Computed values

- AsLaPt [I4_1md]: DFT (r2SCAN) volume of the unit cell (Z = 4) 272.9 Å³, volume per atom 22.74 Å³
- Al4BSc [P6/mmm]: DFT (r2SCAN) volume of the unit cell 186.6 Å³, number of atoms in the cell 12, volume per atom 15.55 Å³
- AgAsSr [P6_3/mmc]: DFT (r2SCAN) volume of the unit cell (6 atoms) 149.5 Å³, volume per atom 24.91 Å³
- KLiNbO6Ta [C2]: DFT (PBEsol) volume of the unit cell 274.5 Å³, number of formula units Z 2, volume per atom 13.73 Å³
- Al2TiZr [P4mm]: r2SCAN+rVV10 volume of the unit cell 71.00 Å³, number of formula units Z 1
- PtRu [R-3m]: AM05 volume of the unit cell (hexagonal axes) 84.48 Å³, number of atoms in the cell 6
- GaAlPBi [Pmm2]: DFT-LDA volume of the unit cell 99.65 Å³, number of atoms in the cell 4, volume per atom 24.91 Å³
- Dy7Ir2Te2 [Imm2]: DFT (r2SCAN) volume of the unit cell (22 atoms) 586.1 Å³, volume per atom 26.64 Å³
- Al3As2GaP2 [Amm2]: hybrid DFT (HSE06) volume of the unit cell (16 atoms) 346.9 Å³, volume per atom 21.68 Å³
- Ta7S12 [P-31m]: r2SCAN+rVV10 volume of the unit cell 349.6 Å³, number of atoms in the cell 19
- CdHgO4V [Cm]: hybrid DFT (HSE06) volume of the unit cell (14 atoms) 192.3 Å³, volume per atom 13.74 Å³
- KPd2S3 [R-3m]: hybrid DFT (HSE06) volume of the unit cell (hexagonal axes, 36 atoms) 831.2 Å³
- Ge2SSnTe2 [P-3m1]: DFT (PBEsol) volume of the unit cell (Z = 1) 149.3 Å³
- CdGaInO4 [R3m]: DFT (PBEsol) volume of the unit cell (hexagonal axes, Z = 3) 268.7 Å³
- platinum monosulfide (PtS) [P4_2/mmc]: PET-OMat-S (machine-learned potential) volume of the unit cell 76.06 Å³, number of formula units Z 2, volume per atom 19.01 Å³
- AuNa2P [Cmcm]: hybrid DFT (HSE06) volume of the unit cell 346.9 Å³, number of formula units Z 4